DFT results

Crystal	Space group	Theory	Inverse volume compressibility [GPa]
Ba₂RhO₃F	P4/nmm	r2SCAN	93.5
Ag3PO4	R3c	r2SCAN	81.0
ZnBeSe₂	Pmn2₁	r2SCAN	71.4